Calculated properties

PdSrF₆ [Fm-3m] was studied in r²SCAN+D3(BJ), where its cell volume equals 632.5 Å³ and its number of formula units Z equals 4.
Within r²SCAN+rVV10, Mn₄NbTi₃ [Pmmm] is found to have a volume of the unit cell (Z = 1) of 105.6 Å³.
Mg₃O₅Te [P6₃mc] was studied in r²SCAN+rVV10, where its unit cell volume (18 atoms) equals 269.8 Å³.
Within r2SCAN, YPdIn4 [Cmcm] is found to have a unit cell volume (Z = 4) of 551.0 Å³.